Calculated properties

With r2SCAN, we obtain for Zr4PdPt (Cmmm) a bulk modulus of 138 GPa.

Calculations on γ-TiAl (P4/mmm) with PBE yield a bulk modulus of 114 GPa. In experiments on TiAl (γ, P4/mmm), the bulk modulus is 110 GPa (298 K).

With r2SCAN+U, we obtain for Na₉U₃Si₄O₂₀F₂ (P2/m, No. 10) a bulk modulus of 71 GPa.

With r2SCAN, we obtain for BaSrTa₂O₇ (Immm, No. 71) a bulk modulus of 132 GPa.

With PBEsol, we obtain for rock salt titanium monocarbide a bulk modulus of 267 GPa. In experiments on it, the bulk modulus is 240 GPa.

With PBEsol, we obtain for HfNiC2 (P4/nmm) a bulk modulus of 255 GPa.

Calculations on Zr2Pt4AlSi3 (P-4m2) with r2SCAN yield a bulk modulus of 191 GPa.

With r2SCAN+rVV10, we obtain for LiMg₆CoTa₄O₁₈ (P3, No. 143) a bulk modulus of 174 GPa.

With r2SCAN, we obtain for LaB3O6 (C2/c) a bulk modulus of 128 GPa.

Calculations on Ta₅W₄Al (P4/mmm, No. 123) with EAM (force field) yield a bulk modulus of 202 GPa.

Calculations on Pd₆Sb₂P (P6̄2m, No. 189) with PBEsol yield a bulk modulus of 146 GPa.

With r2SCAN, we obtain for Ca2Ir2InAl3 (Cm) a bulk modulus of 64 GPa.

With r2SCAN, we obtain for Ca₂Y₃Pt₂ (C2/m, No. 12) a bulk modulus of 47 GPa.

With r2SCAN+rVV10, we obtain for Sc3SnO (Pm-3m) a bulk modulus of 111 GPa.

Calculations on Fe7C3 (Pnma) with B3LYP, Reuss's bound, as under hydrostatic pressure (remark: it relaxed far from the starting structure) yield a bulk modulus of 142 GPa. In the lab, Fe7C3 (phase not stated) shows a bulk modulus of 201 GPa (ferromagnetic, K' fixed at 4, powder X-ray diffraction).

Calculations on AgFe4F14 (C2/c) with r2SCAN+U yield a bulk modulus of 22 GPa.

Calculations on AgGaSe2 (P-4m2) with vdW-DF3-opt2 yield a bulk modulus of 55 GPa. As measured, AgGaSe2 (chalcopyrite, I-42d) has a bulk modulus of 54.8 GPa.

Calculations on ordered Hg₀.₅Zn₀.₅S₀.₂₅Te₀.₇₅ (R3m, No. 160) with PET-OMAD-S (machine-learned potential) yield a bulk modulus of 46 GPa.

Calculations on KDyP₄O₁₂ (C2/c, No. 15) with r2SCAN yield a bulk modulus of 39 GPa.

With r2SCAN, we obtain for CaMgZn4 (F-43m) a bulk modulus of 61 GPa.

Calculations on Sr₂GaAuN (P4/mmm, No. 123) with PET-OMat-S (machine-learned potential) yield a bulk modulus of 45 GPa.

Calculations on Sr₂CoRh₂ (P3̄m1, No. 164) with r2SCAN yield a bulk modulus of 34 GPa.

With r2SCAN, we obtain for Dy2NiAs2 (P63/mmc) a bulk modulus of 104 GPa.

Calculations on BaSi₂P₂ (P4₂mc, No. 105) with r2SCAN yield a bulk modulus of 62 GPa.

Calculations on CrRu₃Al₂ (Cmmm, No. 65) with r2SCAN yield a bulk modulus of 229 GPa.

With r2SCAN, we obtain for TiIr₃O₈ (P2, No. 3) a bulk modulus of 258 GPa.

With r2SCAN, we obtain for Ba₄Ta₂WO₁₂ (R3m, No. 160) a bulk modulus of 121 GPa.

With r2SCAN, we obtain for YCu₃Al₂ (Cmmm, No. 65) a bulk modulus of 114 GPa.

With r2SCAN+U, we obtain for NiGeAsO₆ (P3̄1c, No. 163) a bulk modulus of 176 GPa.

With PBEsol, we obtain for SrTa2S6 (P-31m) a bulk modulus of 44 GPa.

With r2SCAN+rVV10, we obtain for GaAl3Te6 (P1) a bulk modulus of 30 GPa.

With r2SCAN, we obtain for SrAgZnGe₂ (I4̄m2, No. 119) a bulk modulus of 66 GPa.